Computed values

Ga$_2$BiS$_4$ [No. 126], Cl incorporated on the S sublattice, at the allowed chemical potentials that minimize its formation energy by r2SCAN with HSE06 band edges (remark: further charges may be stable) → defect formation energy with E$_F$ halfway between the VBM and CBM 0.63 eV